Pd2ZnAl (space group P4/mmm, no. 123) / GGA-PBEsol / mean ρ0 × λ over crystal directions: 8.310 10⁻¹⁶ Ω m² / ab-plane ρ × λ: 8.292 10⁻¹⁶ Ω m² / c-axis resistivity–mean free path product: 8.347 10⁻¹⁶ Ω m² / ν (Hill average): 0.397
YScSe2 (space group P4/mmm, no. 123) / GGA-PBEsol / mean ρ0 × λ over crystal directions: 9.851 10⁻¹⁶ Ω m² / ab-plane ρ × λ: 9.824 10⁻¹⁶ Ω m² / c-axis resistivity–mean free path product: 9.907 10⁻¹⁶ Ω m² / ν (Hill average): 0.312 / longitudinal sound velocity vl (polycrystalline): 4.951 km/s / polycrystalline transverse sound velocity: 2.585 km/s
IrRhSn4 (space group P4/mmm) / GGA-PBEsol (remark: doubtful) / mean ρ0 × λ over crystal directions: 13.42 10⁻¹⁶ Ω m² / c-axis resistivity–mean free path product: 14.84 10⁻¹⁶ Ω m²